First-principles data

Sc2S3 (space group Fddd) by DFT-HSE06 → conventional cell volume 1706 Å³, number of formula units Z 16
Bi2Ge2Te3Se2 (space group P-3m1) by r2SCAN+D4 → volume of the unit cell 261.3 Å³, number of atoms in the cell 9
LaYO3 (space group R-3) by DFT-r2SCAN → volume of the unit cell (hexagonal axes) 481.5 Å³, number of formula units Z 6
NbNiB3 (space group Cmcm) by DFT-r2SCAN → volume of the unit cell 176.4 Å³, number of formula units Z 4, volume per atom 8.820 Å³
K2NaCuH6 (space group I4/mmm) by DFT-r2SCAN → unit cell volume 283.8 Å³, number of formula units Z 2
CoFe2Se4 (space group P2/c) by DFT-r2SCAN → unit-cell volume 333.8 Å³, number of atoms in the cell 14, volume per atom 23.84 Å³
Mg6CdS7 (space group R-3m) by MACE-MPA-0 (machine-learned potential) → volume of the conventional unit cell (hexagonal axes) 764.7 Å³, number of atoms in the cell 42
Zr6Rh7Al16 (space group Fm-3m) by DFT-r2SCAN → conventional cell volume 1846 Å³, number of formula units Z 4
KAuSe (space group Cmcm) by DFT-r2SCAN → unit cell volume (Z = 4) 360.2 Å³, volume per atom 30.01 Å³
TiCrSi2 (space group Cmce) by DFT-r2SCAN → cell volume 1292 Å³, number of formula units Z 24
Nb8Ni3Ru (space group C2/m) by DFT-HSE06 → unit cell volume (24 atoms) 374.0 Å³
BaPd2Cu3 (space group P6/mmm) by r2SCAN+SOC → volume of the conventional unit cell 105.9 Å³, number of atoms in the cell 6